## orthorhombic U(PO₄)F (Pnma)
r2SCAN+U shifted to the HSE06 gap results
refractive index at 589 nm for light polarized along a: 1.76
n (E ∥ b, λ = 589 nm): 1.76
refractive index at 589 nm for light polarized along c: 1.80

## monoclinic AgSbS₂ (P2₁/m)
r2SCAN+rVV10 shifted to the HSE06 gap results
refractive index (589 nm, 25° from c): 3.47
RI at 589 nm (vibration direction 33° from a): 4.27
n (E ∥ b, λ = 589 nm): 4.40